First-principles data

HSE06 predicts that tetragonal CsLiBr2 (P4/nmm) has a theoretical direct band gap of 5.84 eV and a bandgap calculated with spin–orbit coupling (SOC) of 5.51 eV.